{"formula": "ZrEr2S5", "sg": "No. 62", "xc": "r2SCAN", "elastic constant (C11) [GPa]": 136, "elastic constant (C12) [GPa]": 69.9, "elastic constant (C13) [GPa]": 60.2, "elastic constant (C22) [GPa]": 175, "elastic constant (C23) [GPa]": 57.7, "elastic constant (C33) [GPa]": 158}
{"formula": "VBa2F6", "sg": "No. 14", "xc": "r²SCAN+U", "elastic constant (C44) [GPa]": 24.5, "elastic constant (C55) [GPa]": 17.6, "elastic constant (C66) [GPa]": 24.7, "elastic constant (C15) [GPa]": 5.3, "elastic constant (C25) [GPa]": -0.8, "elastic constant (C35) [GPa]": 11.8}
{"formula": "Pd2As2O7", "sg": "No. 15", "xc": "r2SCAN", "elastic constant (C46) [GPa]": 15.2}
{"formula": "SnPtCe", "sg": "No. 62", "xc": "r2SCAN", "elastic constant (C11) [GPa]": 141, "elastic constant (C12) [GPa]": 57.0, "elastic constant (C13) [GPa]": 66.9, "elastic constant (C22) [GPa]": 165, "elastic constant (C23) [GPa]": 102, "elastic constant (C33) [GPa]": 157}
{"formula": "Ir4RuW5", "sg": "No. 123", "xc": "r2SCAN", "elastic constant (C11) [GPa]": 713, "elastic constant (C12) [GPa]": 110, "elastic constant (C13) [GPa]": 236, "elastic constant (C33) [GPa]": 597, "elastic constant (C44) [GPa]": 225, "elastic constant (C66) [GPa]": 100}
{"formula": "CuMo2SbO8", "sg": "C2/c", "xc": "r2SCAN", "elastic constant (C44) [GPa]": 32.7, "elastic constant (C55) [GPa]": 35.9, "elastic constant (C66) [GPa]": 41.9, "elastic constant (C15) [GPa]": -0.4, "elastic constant (C25) [GPa]": -23.3, "elastic constant (C35) [GPa]": -10.8}
{"formula": "ZnY6S5", "sg": "No. 12", "xc": "r2SCAN", "elastic constant (C11) [GPa]": 153, "elastic constant (C12) [GPa]": 43.2, "elastic constant (C13) [GPa]": 60.1, "elastic constant (C22) [GPa]": 153, "elastic constant (C23) [GPa]": 60.4, "elastic constant (C33) [GPa]": 135}
{"formula": "Fe5Ga", "sg": "C2/m", "xc": "r2SCAN", "elastic constant (C11) [GPa]": 336, "elastic constant (C12) [GPa]": 53.0, "elastic constant (C13) [GPa]": 108, "elastic constant (C22) [GPa]": 315, "elastic constant (C23) [GPa]": 120, "elastic constant (C33) [GPa]": 254}
{"formula": "Ir2Nd5", "sg": "No. 15", "xc": "r2SCAN", "elastic constant (C11) [GPa]": 80.0, "elastic constant (C12) [GPa]": 44.9, "elastic constant (C13) [GPa]": 40.7, "elastic constant (C22) [GPa]": 83.2, "elastic constant (C23) [GPa]": 49.0, "elastic constant (C33) [GPa]": 91.6}
{"formula": "CaAg4Sb2", "sg": "R-3m", "xc": "r2SCAN", "elastic constant (C11) [GPa]": 115, "elastic constant (C12) [GPa]": 54.4, "elastic constant (C13) [GPa]": 33.0, "elastic constant (C33) [GPa]": 79.2, "elastic constant (C44) [GPa]": 10.5, "elastic constant (C14) [GPa]": 14.4}
{"formula": "C24H24MnN6O8S2", "sg": "P-1", "xc": "r²SCAN+rVV10", "elastic constant (C24) [GPa]": -1.1, "elastic constant (C25) [GPa]": 3.5, "elastic constant (C26) [GPa]": -2.9, "elastic constant (C34) [GPa]": -25.3, "elastic constant (C35) [GPa]": 28.8, "elastic constant (C36) [GPa]": -9.8}
{"formula": "Pd3NiS4", "sg": "No. 84", "xc": "r2SCAN", "elastic constant (C16) [GPa]": -18.4}
{"formula": "MoO5Te", "sg": "No. 14", "xc": "r²SCAN+rVV10", "elastic constant (C44) [GPa]": 4.6, "elastic constant (C55) [GPa]": 50.3, "elastic constant (C66) [GPa]": 9.1, "elastic constant (C15) [GPa]": 0.0, "elastic constant (C25) [GPa]": -7.5, "elastic constant (C35) [GPa]": 29.2}
{"formula": "IrFe", "sg": "No. 12", "xc": "r2SCAN", "elastic constant (C11) [GPa]": 378, "elastic constant (C12) [GPa]": 133, "elastic constant (C13) [GPa]": 166, "elastic constant (C22) [GPa]": 413, "elastic constant (C23) [GPa]": 205, "elastic constant (C33) [GPa]": 377}
{"formula": "RhNi3Ca2", "sg": "No. 166", "xc": "r2SCAN", "elastic constant (C11) [GPa]": 174, "elastic constant (C12) [GPa]": 72.7, "elastic constant (C13) [GPa]": 78.2, "elastic constant (C33) [GPa]": 192, "elastic constant (C44) [GPa]": 50.5, "elastic constant (C14) [GPa]": 10.6}
{"formula": "alpha-MnF4", "xc": "r²SCAN+U", "elastic constant (C11) [GPa]": 120, "elastic constant (C12) [GPa]": 16.9, "elastic constant (C13) [GPa]": 19.4, "elastic constant (C33) [GPa]": 16.3, "elastic constant (C44) [GPa]": 17.5, "elastic constant (C66) [GPa]": 19.5}